DFT results

formula; space group; functional; theoretical absorption edge offset above Eg [eV]; direct absorption onset at α = 10 μm⁻¹ [eV]; 589 nm absorption coefficient due to k-conserving transitions [per μm]; ideal solar cell efficiency for a 0.5 μm thick absorber with direct absorption only [%]
Na4Pu3AsS8; R-3m, rhombohedral; r2SCAN shifted to the HSE06 gap; 0.19; 2.88; 0.00; 15.2